First-principles data

formula  space group  theory  result
orthorhombic Ba₂YCu₃O₇  -  PBE+D3  unit cell volume (13 atoms) 172.1 Å³
CsNaZnS₂  C2/c  r2SCAN  unit cell volume 524.8 Å³; number of formula units Z 4
Pb₂Si  Imm2  PET-OMAD-S (machine-learned potential)  unit cell volume 397.8 Å³; number of formula units Z 4; volume per atom 33.15 Å³
LiSr2AlO4  Cmc21  PBE  unit cell volume 446.1 Å³; number of formula units Z 4; volume per atom 13.94 Å³
SrIn2As2  P63/mmc  PBEsol  unit cell volume (10 atoms) 278.5 Å³; volume per atom 27.85 Å³
WMo5  P2/m  BLYP  unit cell volume 98.52 Å³; number of atoms in the cell 6
RuIn₃  P4₂/mnm  HSE06+D3  unit cell volume 341.9 Å³; number of formula units Z 4; volume per atom 21.37 Å³
In₂GaSbAs₂  Imm2  optB88-vdW  unit cell volume (12 atoms) 360.6 Å³
Li₂CaTiO₄  I-42m  r2SCAN+rVV10  unit cell volume 175.0 Å³; number of formula units Z 2; volume per atom 10.94 Å³
Mn₆Sn₄C  P6₃/mmc  PBE  unit cell volume 345.6 Å³; number of formula units Z 2
AlGa₃N₄  I-42m  r2SCAN+D3(BJ)  unit cell volume 176.5 Å³; number of atoms in the cell 16
Pd3AgGe  I4/mmm  r2SCAN  unit cell volume 317.4 Å³; number of formula units Z 4; volume per atom 15.87 Å³